DFT results

Crystal, Space group, Functional, Result
GaLa3Ni, "C2/m, no. 12", r2SCAN meta-GGA, "ħω_p (intraband, unscreened) 2.19 eV; minimum unscreened ħω_p over polarizations 1.96 eV; energy of the lowest plasmon mode 11.72 eV; quasi-static Q_LSPR (−ε_1/ε_2) at 633 nm 0.08; solar absorptivity of the opaque material 39 %; light transmittance τ_v of a 10 nm layer 19 %"
P2Sn2Ti5, "Cmce, no. 64", r2SCAN meta-GGA, "ħω_p (intraband, unscreened) 1.94 eV; energy of the lowest plasmon mode 18.01 eV; solar absorptivity of the opaque material 45 %; light transmittance τ_v of a 10 nm layer 27 %; hyperbolic spectral bandwidth Δ(ħω) 0.00 eV; average interband contribution to Im(ε) in the 800–2500 nm range 43"